Simulation summary

r²SCAN run on VNa₂LiSe₄ (I4̄2m, #121) finished: volume per atom = 25.4 Å³ per atom
r²SCAN run on RhNi₁₄Ge (Amm2, #38) finished: volume per atom = 11.0 Å³ per atom
r2SCAN+rVV10 run on In₃SrRb₃I₈ (R3̄m, #166) finished: volume per atom = 47.5 Å³ per atom
GGA-PBEsol run on Ga₂BP₃ (Cm, #8) finished: volume per atom = 16.9 Å³ per atom